Formula & Symmetry & Functional & Result \\
\hline
GdNi$_2$O$_4$ & C2/c & r²SCAN+U shifted to the HSE06 gap & refractive index at 589 nm (at 6° from c) 2.19; refractive index at 589 nm (nearly perpendicular to the bc plane) 2.70; refractive index at 589 nm (along b) 2.86 \\
Li$_3$TbDy$_2$Se$_6$ & C2/m & r²SCAN shifted to the HSE06 gap & refractive index at 589 nm (perpendicular to the ab plane) 2.54; refractive index at 589 nm (along a) 2.70; refractive index at 589 nm (along b) 2.70 \\